Computed values

crystal & symmetry & method & result \\
\hline
Al3 Ga1 Zr3 & C2/m & r2SCAN & Ga–Al nearest-neighbor distance 2.52 Å; dNN(Al–Al) 2.56 Å; Zr–Al nearest-neighbor distance 2.83 Å \\
PbS & P63/mmc & r2SCAN+rVV10 & Pb–S nearest-neighbor distance 2.99 Å \\
WNi2Rh & Pmmn & r2SCAN & dNN(Ni–Ni) 2.55 Å; Ni–Rh nearest-neighbor distance 2.57 Å; W–Ni nearest-neighbor distance 2.57 Å \\
KCm2NbO6 & C2/m & r2SCAN & Nb–O nearest-neighbor distance 1.83 Å; Cm–O nearest-neighbor distance 2.30 Å; K–O nearest-neighbor distance 2.60 Å \\